Within HSE12s, MoRu3Al2 (P4/mmm) (on the lattice of MoRu3Si2) is found to have a density of states within about 0.2 eV of the Fermi level of 0.449 states/eV per atom.
Within HSE12, Zr3Ga5 (Pmmm) is found to have a density of states within about 0.2 eV of the Fermi level of 0.359 states/eV per atom.